[HSE06+SOC] CaMoN3 (C2/m): undoped Seebeck coefficient with scattering by density of states (900 K) = 147 μV/K
[HSE06+BSE] pyrochlore Sc2Si2O7 (No. 227), (111) in-plane biaxial strain of -3%: binding energy of the lowest direct exciton = 0.798 eV, energy of the lowest bright exciton = 5.150 eV, refractive index at 589 nm with excitons = 2.064 [expt.: unstrained Sc2Si2O7 (thortveitite, C2/m): refractive index = 1.809 (single crystal, at 589 nm, greatest principal value)]
[r2SCAN+rVV10 shifted to the HSE06 gap] orthorhombic Pb1 Sr3 Te4 (No. 47): calculated onset above band gap = 0.00 eV, onset of direct absorption at 10 per μm = 2.27 eV, direct absorption at 589 nm = 0.00 per μm, efficiency of an ideal solar cell 0.5 μm thick by direct absorption = 18.9 %
[r²SCAN] rhombohedral As1 Ge3 Sc8 Te4 (No. 166): quadrupole coupling size (As) = 1.49 MHz, highest NQR line (As) = 0.744 MHz
[r²SCAN] tetragonal In1 Pd12 Sb3 (No. 123): unscreened plasma energy of free electrons = 3.26 eV, least unscreened plasma energy over polarisations = 2.67 eV, lowest plasmon = 21.12 eV, plasmonic quality −ε1/ε2 at 633 nm = 0.20, sunlight absorbed by an opaque piece = 37 %, daylight through a 10 nm film = 16 %
[r2SCAN with hybrid band edges] amorphous Sr0.7Hf0.3O1.3 gate dielectric on Si (remark: a learned potential made the glass; this method failed its lab check): electron barrier = 1.361 eV, hole barrier = 2.845 eV
[r²SCAN] rhombohedral Au4 Cu1 Sn1 Zn2 (No. 166): nearest neighbours (Au–Zn) = 2.63 Å, nearest neighbours (Cu–Au) = 2.71 Å, nearest neighbours (Au–Sn) = 2.91 Å
[DD-RSH-CAM] rhombohedral Br6 Na3 Sm1 (No. 148), interstitial H (H_i) (remark: 4f levels left out): transition level above valence band (+1/-1) = 4.41 eV, transition level below conduction band (+1/-1) = 3.01 eV